When Fr2KSbH2F4 [I4/mmm] is calculated with HSE06, the unit cell volume is 447.9 Å³ and the number of formula units Z is 2.